Computed values

- LaTi$_{2}$B$_{2}$ (space group I4/mmm): PET-OMat-S (machine-learned potential) cell volume (Z = 2) 170.6 Å³
- In$_{3}$Al$_{2}$N$_{2}$Sb$_{3}$ (space group R3m): DFT (r2SCAN) unit-cell volume (hexagonal axes) 728.9 Å³, number of atoms in the cell 30
- Hf$_{2}$ZrO$_{6}$ (space group P$\bar{3}$m1): DFT (r2SCAN) conventional cell volume 96.76 Å³, number of formula units Z 1, volume per atom 10.75 Å³
- InAl$_{3}$As$_{4}$ (space group I$\bar{4}$2m): PET-OMat-S (machine-learned potential) volume of the unit cell (16 atoms) 398.0 Å³, volume per atom 24.87 Å³
- Ti$_{4}$PtAg (space group P4/mmm): MACE-MPA-0 (machine-learned potential) unit cell volume (Z = 1) 99.87 Å³
- SnGeTe$_{2}$ (space group Pm): r2SCANh cell volume V (4 atoms) 124.0 Å³
- TaNbC$_{2}$ (space group P$\bar{6}$m2): SevenNet-0 (machine-learned potential) unit cell volume 53.11 Å³, number of formula units Z 1
- InGa$_{6}$P$_{7}$ (space group I$\bar{4}$m2): PET-OMat-S (machine-learned potential) unit cell volume 605.2 Å³, number of atoms in the cell 28
- ScAgHfSe$_{4}$ (space group Imma): PET-MAD-S 1.6 (machine-learned potential) volume of the unit cell (28 atoms) 700.8 Å³
- LaY$_{4}$Ta$_{2}$O$_{12}$ (space group Cm): DFT (r2SCAN) cell volume 525.1 Å³, number of atoms in the cell 38
- K$_{4}$Ta$_{3}$O$_{10}$ (space group I4/mmm): DFT (r2SCAN) volume of the unit cell (34 atoms) 475.3 Å³
- CdBi$_{2}$S$_{4}$ (space group R$\bar{3}$m): PBEsol+D3(BJ) cell volume (hexagonal axes, 21 atoms) 477.1 Å³
- HfTa$_{2}$N (space group P4/nmm): MACE-MPA-0 (machine-learned potential) unit-cell volume (Z = 2) 119.7 Å³, volume per atom 14.97 Å³
- Co$_{3}$Ni$_{2}$Si$_{10}$ (space group Immm): SevenNet-l3i5 (machine-learned potential) conventional cell volume 388.4 Å³, number of formula units Z 2
- Sn$_{2}$IF$_{3}$ (space group C222$_{1}$): DFT (r2SCAN) unit cell volume (Z = 4) 562.1 Å³
- Cs$_{3}$RbPd$_{2}$Bi$_{2}$As$_{2}$ (space group Amm2): DFT (PBE) unit cell volume 778.1 Å³, number of formula units Z 2
- NbAlCo$_{4}$ (space group F$\bar{4}$3m): DFT (r2SCAN) (remark: doubtful) unit-cell volume (24 atoms) 299.5 Å³, volume per atom 12.48 Å³
- Sc2InAgSe4 (space group P2/m): DFT-LDA cell volume 173.3 Å³, number of atoms in the cell 8
- LuOCl (space group P4/nmm): rev-vdW-DF2 volume of the conventional unit cell (Z = 2) 95.94 Å³
- MgCu$_{2}$ (space group P6$_{3}$/mmc): r2SCAN+D3(BJ)-ATM unit cell volume 166.1 Å³, number of formula units Z 4, volume per atom 13.84 Å³
- Ca2Mg6Y (space group P6/mmm): PET-OMat-S (machine-learned potential) cell volume V 249.9 Å³, number of atoms in the cell 9
- MgZrIrNi (space group F$\bar{4}$3m): optB86b-vdW unit cell volume (16 atoms) 252.5 Å³
- Ca$_{4}$PI$_{5}$ (space group C2/m): DFT-LDA cell volume (20 atoms) 662.4 Å³
- Mg$_{2}$Cu$_{3}$Ge (space group P6$_{3}$/mmc): DFT (PBEsol) cell volume (12 atoms) 172.5 Å³